First-principles data

* amorphous SrTiO3, Nb on Ti's site, mean over sites: DFT-HSE06 (remark: this method failed its lab check; a learned potential made the glass; the carrier often lies away from the defect) acceptor ionization energy (0/-1) 4.07 eV, (0/-1) CTL below the CBM 0.73 eV, (+1/-1) CTL above the VBM 4.02 eV, (+1/-1) CTL below the CBM 0.78 eV
* ordered ZnSe$_{0.75}$S$_{0.25}$ (P$\bar{4}$3m), Al$_\text{Zn}$ defect: DFT-HSE06 (+1/0) CTL above the VBM 2.56 eV, donor ionization energy (+1/0) 0.02 eV
* Ga$_{2}$SiS (I$\bar{4}$2d), S$_\text{Ga}$ defect: r²SCAN with HSE06 band edges (remark: further charges may be stable) acceptor ionization energy (0/-1) 0.57 eV, (0/-1) CTL below the CBM 1.55 eV
* hafnium pyroarsenate (HfAs$_{2}$O$_{7}$) (P2$_{1}$/c), Hf$_\text{As}$ defect, site 4e at 0.28 0.69 0.57: r²SCAN with HSE06 band edges acceptor ionization energy (0/-1) 1.79 eV, (0/-1) CTL below the CBM 4.46 eV
* ordered Ga$_{0.25}$Al$_{0.75}$Sb (P$\bar{4}$3m), Si$_\text{Ga}$ defect: DFT-HSE06 (+1/0) CTL above the VBM 1.11 eV, donor ionization energy (+1/0) 0.01 eV
* monoclinic gallium sesquiselenide, Se$_\text{Ga}$ defect, site 4a at 0.03 0.25 0.5: DFT-HSE06 (remark: further charges may be stable) (-1/-2) CTL above the VBM 1.99 eV, (-1/-2) CTL below the CBM 0.12 eV, (-2/-3) CTL above the VBM 2.08 eV, (-2/-3) CTL below the CBM 0.03 eV
* ordered AgGa$_{0.5}$Al$_{0.5}$Te$_{2}$ (I$\bar{4}$), substitutional vanadium on the gallium site: DFT-HSE06 acceptor ionization energy (0/-1) 1.02 eV, (0/-1) CTL below the CBM 0.62 eV
* Cs$_{2}$I$_{4}$O$_{11}$ (P2$_{1}$/c), Ca$_\text{Cs}$ defect, site 4e at 0.12 0.25 0.06: r²SCAN with HSE06 band edges (+1/-1) CTL above the VBM 2.72 eV, (+1/-1) CTL below the CBM 1.61 eV
* ordered MgSnAs$_{1.5}$P$_{0.5}$ (C2), H$_\text{i}$ defect: r²SCAN+rVV10 with HSE06 band edges (+1/-1) CTL above the VBM 1.14 eV, (+1/-1) CTL below the CBM 0.35 eV
* antimonous sulfate (Sb$_{2}$(SO$_{4}$)$_{3}$) (P2$_{1}$/c), V$_\text{O}$ defect, site 4e at 0.21 0.06 0.07: DD-RSH-CAM (+2/0) CTL above the VBM 3.10 eV, (+2/0) CTL below the CBM 4.12 eV
* 4H-carborundum, H$_\text{i}$-Cl$_\text{C}$ pair: DFT-r2SCAN (+2/+1) CTL above the VBM 1.78 eV, (+1/0) CTL above the VBM 2.15 eV, acceptor ionization energy (0/-1) 2.52 eV
* Cu2MgSiSeS3 (Cm), Mg vacancy: r²SCAN with HSE06 band edges acceptor ionization energy (0/-1) 0.11 eV, (0/-1) CTL below the CBM 2.58 eV, (-1/-2) CTL above the VBM 0.52 eV, (-1/-2) CTL below the CBM 2.17 eV